| formula | space group | case | functional | result |
|---|---|---|---|---|
| Ca₃Pd₄Al₄ | I-43m | - | r2SCAN | interband part of Im ε(ω) at a photon energy of 0.5 eV 75; interband part of Im ε(ω) at a photon energy of 0.75 eV 40; interband part of Im ε(ω) at a photon energy of 1 eV 29; interband part of Im ε(ω) at a photon energy of 1.25 eV 24; interband part of Im ε(ω) at a photon energy of 1.5 eV 18; interband part of Im ε(ω) at a photon energy of 2 eV 15 |
| Rb₃TbAc₂Se₆ | C2/m | - | r2SCAN+rVV10 | hole eff. mass (a direction) 0.87 m₀; hole effective mass along b 0.88 m₀; out-of-plane hole effective mass (⊥ ab) 3.4 m₀ |
| MgHg₃ZnTe₅ | R3m | under 4.5 GPa | PET-OMat-S (machine-learned potential) | average volume per atom 31.6 Å³ per atom |
| Pb₂Bi₂Te₂Se₃ | P-3m1 | - | HSE06 with spin-orbit coupling | SOC-included electronic gap at the HSE06 level 0.07 eV; E_inv (HSE06, negative for inverted bands) -0.07 eV |
| K₂Sm₂IrO₇ | R-3c | - | r2SCAN | energy offset ΔE to the next same-spin valence band 0.00 eV |
| La₂CdZnSb₂O₂ | P-4m2 | - | MACE-MPA-0 (machine-learned potential) | Voigt–Reuss–Hill shear modulus 26.46 GPa; E_Hill 69.92 GPa; elastic modulus C11 109.4 GPa; elastic modulus C12 44.84 GPa; elastic modulus C13 47.41 GPa; elastic modulus C33 91.03 GPa |
| Ag₂NbV₂S₆ | P-1 | - | r2SCAN | V-site Vzz -3.93 ×10²¹ V/m²; V-site field-gradient asymmetry parameter 0.66; absolute value of the nuclear quadrupole coupling constant of vanadium 4.94 MHz; highest-frequency V NQR line 1.01 MHz |
| Si2S | Cmcm | - | r2SCAN+D4 | energy barrier for interlayer sliding 4.06 meV/Å²; interlayer sliding barrier (at the harder gap if there are two) 4.06 meV/Å² |